compound; space group; theory; average QTAIM charge of Li [e]; average QTAIM charge of H [e]; average QTAIM charge of Se [e]; average QTAIM charge of O [e]
Li2SeO4·H2O; P21; r²SCAN; 0.91; 0.63; 3.01; -1.21